DFT results

Calculations on ScCuS2 (#166) with PBEsol (remark: without LO-TO splitting) yield a highest zone-center phonon of 445 cm-1.